Computed values

Ba2SrFe2O6 [I4/mmm] by r2SCAN+U => isochoric heat capacity CV at T = 50 K 43 J/(mol K), isochoric heat capacity CV at T = 100 K 113 J/(mol K), isochoric heat capacity CV at T = 200 K 197 J/(mol K), isochoric heat capacity CV at T = 298 K 232 J/(mol K), isochoric heat capacity CV at T = 600 K 262 J/(mol K), isochoric heat capacity CV at T = 1000 K 270 J/(mol K)
ZrCo2Si2 [I4/mmm] by r2SCAN meta-GGA => isochoric heat capacity CV at T = 50 K 13.0 J/(mol K), isochoric heat capacity CV at T = 100 K 46.5 J/(mol K), isochoric heat capacity CV at T = 200 K 88.5 J/(mol K), isochoric heat capacity CV at T = 298 K 105.5 J/(mol K), isochoric heat capacity CV at T = 600 K 119.5 J/(mol K), isochoric heat capacity CV at T = 1000 K 122.5 J/(mol K)
LaZn3N3 [P6_3/mmc] by r2SCAN meta-GGA => isochoric heat capacity CV at T = 50 K 35.0 J/(mol K), isochoric heat capacity CV at T = 100 K 77.7 J/(mol K), isochoric heat capacity CV at T = 200 K 125.3 J/(mol K), isochoric heat capacity CV at T = 298 K 147.0 J/(mol K), isochoric heat capacity CV at T = 600 K 166.6 J/(mol K), isochoric heat capacity CV at T = 1000 K 171.5 J/(mol K)
Ca3AlN3 [P2_1/c] by r2SCAN meta-GGA => isochoric heat capacity CV at T = 50 K 16.8 J/(mol K), isochoric heat capacity CV at T = 100 K 55.3 J/(mol K), isochoric heat capacity CV at T = 200 K 110.6 J/(mol K), isochoric heat capacity CV at T = 298 K 137.2 J/(mol K), isochoric heat capacity CV at T = 600 K 163.1 J/(mol K), isochoric heat capacity CV at T = 1000 K 170.1 J/(mol K)
BaSbBr [P21/m] by r2SCAN+rVV10 => isochoric heat capacity CV at T = 50 K 42.6 J/(mol K), isochoric heat capacity CV at T = 100 K 63.9 J/(mol K), isochoric heat capacity CV at T = 200 K 72.0 J/(mol K), isochoric heat capacity CV at T = 298 K 73.5 J/(mol K), isochoric heat capacity CV at T = 600 K 74.4 J/(mol K), isochoric heat capacity CV at T = 1000 K 74.7 J/(mol K)
Zn3Te2Se [Cc] by r2SCAN+rVV10 => isochoric heat capacity CV at T = 50 K 57.6 J/(mol K), isochoric heat capacity CV at T = 100 K 106.8 J/(mol K), isochoric heat capacity CV at T = 200 K 136.2 J/(mol K), isochoric heat capacity CV at T = 298 K 143.4 J/(mol K), isochoric heat capacity CV at T = 600 K 148.2 J/(mol K), isochoric heat capacity CV at T = 1000 K 148.8 J/(mol K)
Tb3Cu3Sb4 [I-43d] by r2SCAN meta-GGA => isochoric heat capacity CV at T = 50 K 103 J/(mol K), isochoric heat capacity CV at T = 100 K 190 J/(mol K), isochoric heat capacity CV at T = 200 K 232 J/(mol K), isochoric heat capacity CV at T = 298 K 241 J/(mol K), isochoric heat capacity CV at T = 600 K 247 J/(mol K), isochoric heat capacity CV at T = 1000 K 249 J/(mol K)
Cu3(CO3)2(OH)2 [P21/c] by r2SCAN meta-GGA => isochoric heat capacity CV at T = 50 K 39 J/(mol K), isochoric heat capacity CV at T = 100 K 98 J/(mol K), isochoric heat capacity CV at T = 200 K 174 J/(mol K), isochoric heat capacity CV at T = 298 K 222 J/(mol K), isochoric heat capacity CV at T = 600 K 298 J/(mol K), isochoric heat capacity CV at T = 1000 K 334 J/(mol K)
CaBiSbO6 [P-31c] by r2SCAN meta-GGA => isochoric heat capacity CV at T = 50 K 27.0 J/(mol K), isochoric heat capacity CV at T = 100 K 70.2 J/(mol K), isochoric heat capacity CV at T = 200 K 135.0 J/(mol K), isochoric heat capacity CV at T = 298 K 171.0 J/(mol K), isochoric heat capacity CV at T = 600 K 207.9 J/(mol K), isochoric heat capacity CV at T = 1000 K 218.7 J/(mol K)
Sr3UZr2N6 [C2/m] by r2SCAN meta-GGA => isochoric heat capacity CV at T = 50 K 43 J/(mol K), isochoric heat capacity CV at T = 100 K 119 J/(mol K), isochoric heat capacity CV at T = 200 K 212 J/(mol K), isochoric heat capacity CV at T = 298 K 252 J/(mol K), isochoric heat capacity CV at T = 600 K 286 J/(mol K), isochoric heat capacity CV at T = 1000 K 294 J/(mol K)
Cd2ZnS3 [Imm2] by r2SCAN meta-GGA => isochoric heat capacity CV at T = 50 K 47.4 J/(mol K), isochoric heat capacity CV at T = 100 K 86.4 J/(mol K), isochoric heat capacity CV at T = 200 K 125.4 J/(mol K), isochoric heat capacity CV at T = 298 K 138.0 J/(mol K), isochoric heat capacity CV at T = 600 K 146.4 J/(mol K), isochoric heat capacity CV at T = 1000 K 148.8 J/(mol K)
CuZrF6·4H2O [P2_1/c] by r2SCAN+rVV10 => isochoric heat capacity CV at T = 50 K 68 J/(mol K), isochoric heat capacity CV at T = 100 K 146 J/(mol K), isochoric heat capacity CV at T = 200 K 244 J/(mol K), isochoric heat capacity CV at T = 298 K 302 J/(mol K), isochoric heat capacity CV at T = 600 K 378 J/(mol K), isochoric heat capacity CV at T = 1000 K 418 J/(mol K)
TmAl3(BO3)4 [R32] by r2SCAN meta-GGA => isochoric heat capacity CV at T = 50 K 22 J/(mol K), isochoric heat capacity CV at T = 100 K 80 J/(mol K), isochoric heat capacity CV at T = 200 K 204 J/(mol K), isochoric heat capacity CV at T = 298 K 290 J/(mol K), isochoric heat capacity CV at T = 600 K 412 J/(mol K), isochoric heat capacity CV at T = 1000 K 462 J/(mol K)
perovskite scandium chromite (ScCrO3) by r2SCAN+U => isochoric heat capacity CV at T = 50 K 7.0 J/(mol K), isochoric heat capacity CV at T = 100 K 28.0 J/(mol K), isochoric heat capacity CV at T = 200 K 68.5 J/(mol K), isochoric heat capacity CV at T = 298 K 91.5 J/(mol K), isochoric heat capacity CV at T = 600 K 114.5 J/(mol K), isochoric heat capacity CV at T = 1000 K 121.0 J/(mol K)
double perovskite NaBa2IO6 by r2SCAN meta-GGA => isochoric heat capacity CV at T = 50 K 49 J/(mol K), isochoric heat capacity CV at T = 100 K 102 J/(mol K), isochoric heat capacity CV at T = 200 K 165 J/(mol K), isochoric heat capacity CV at T = 298 K 198 J/(mol K), isochoric heat capacity CV at T = 600 K 233 J/(mol K), isochoric heat capacity CV at T = 1000 K 243 J/(mol K)
Na2Dy2B2TeO10 [P2_1/c] by r2SCAN meta-GGA => isochoric heat capacity CV at T = 50 K 49 J/(mol K), isochoric heat capacity CV at T = 100 K 131 J/(mol K), isochoric heat capacity CV at T = 200 K 238 J/(mol K), isochoric heat capacity CV at T = 298 K 298 J/(mol K), isochoric heat capacity CV at T = 600 K 376 J/(mol K), isochoric heat capacity CV at T = 1000 K 403 J/(mol K)